Simulation summary

According to r2SCAN, Sc4Cu3Ag [#47] has a 3d-projected local density of states at the Fermi level per eV per scandium atom of 0.81, a 3d-projected local density of states at the Fermi level per eV per copper atom of 0.11 and a 4d-projected local density of states at the Fermi level per eV per silver atom of 0.059.
According to r²SCAN+rVV10, Sn3Se4 [#12] has a 5s-projected local density of states at the Fermi level per eV per tin atom of 0.25, a 5p-projected local density of states at the Fermi level per eV per tin atom of 0.079 and a 4p-projected local density of states at the Fermi level per eV per selenium atom of 0.36.
According to r2SCAN, FeCoB [Fmmm] has a 3d-projected local density of states at the Fermi level per eV per iron atom of 0.53, a 3d-projected local density of states at the Fermi level per eV per cobalt atom of 0.81 and a 2p-projected local density of states at the Fermi level per eV per boron atom of 0.11.
According to r2SCAN, MgAg3Zn2 [Cmmm] has a 4d-projected local density of states at the Fermi level per eV per silver atom of 0.028 and a 3d-projected local density of states at the Fermi level per eV per zinc atom of 0.004.
At the r2SCAN level, CrPd3Au2 [Cmmm] shows a 3d-projected local density of states at the Fermi level per eV per chromium atom of 1.55, a 4d-projected local density of states at the Fermi level per eV per palladium atom of 0.72 and a 5d-projected local density of states at the Fermi level per eV per gold atom of 0.17.